Simulation summary

1. La2SnAs4 (P-4m2): r2SCAN+rVV10 ΔH_f -1.0 eV per atom
2. C4H10N4O6 (P21/c): r2SCAN+rVV10 ΔH_f -0.8 eV per atom
3. CrIr5 intermetallic (P4/mmm): HSE06 (remark: doubtful: it includes the strain energy of another functional's geometry) ΔH_f 0.1 eV per atom
4. As3In6NP2 (P3m1): PBEsol+D3(BJ) (remark: doubtful: it includes the strain energy of another functional's geometry) ΔH_f 0.0 eV per atom
5. W2Fe3Co intermetallic (R-3m): r²SCAN ΔH_f 0.1 eV per atom
6. Ag7CuGa8S8Se8 (P1): r2SCANh ΔH_f -0.6 eV per atom
7. cubic Co3O4: vdW-DF-cx ΔH_f -1.1 eV per atom; vs experimental value: formation enthalpy -210 kcal/mol (spinel, 298 K)
8. Sc2Ti3Si4 (scandium titanium silicide) (P21/c): r²SCAN ΔH_f -0.9 eV per atom